Computed values

Task: estimate the r2SCAN meta-GGA result for Cs3SbBr2F6 [C2/m].
Answer: electron effective mass m_e* along the b direction 1.0 m₀, electron effective mass along c 1.1 m₀ and electron effective mass along a 1.5 m₀

Task: estimate the r2SCAN meta-GGA result for Ba₂Ca(HPO₄)₂(H₂PO₄)₂ [P2₁/c].
Answer: energy above the convex hull 0.0 meV atom⁻¹, cohesion energy 5.07 eV atom⁻¹ and ρ_calc 3.41 g/cm³